r²SCAN predicts that the (10-11) surface plane of strontium copper silicide SrCu2Si (R-3m, #166) (terminated by Cu over Si) has a vacuum work function of 3.9 eV.
r²SCAN predicts that the potassium lithium titanium fluoride KLiTiF6 (P312, #149) has an E_hull of 8 meV/atom, a cohesive energy Ec of 4.89 eV per atom and a mass per unit volume of 2.60 g/cm3.
r²SCAN predicts that Na4SeO5 (P-1, #2) has a pressure derivative of the band gap of 37.7 meV/GPa, a computed bandgap volume deformation potential αV of -2.02 eV, a computed volume deformation potential of the minimum direct band gap of -2.10 eV and an inverse volume compressibility of 53.4 GPa.
HSE06 with spin–orbit coupling gives Ba2SiTe4 (P21/m) an undoped thermopower at 900 K with ∇T along the direction of best electrical conduction of 337 uV/K, a zero-doping Seebeck coefficient at 900 K in the second most conductive principal direction of -640 uV/K and a S (undoped, third-best conducting axis, 900 K) of 567 uV/K.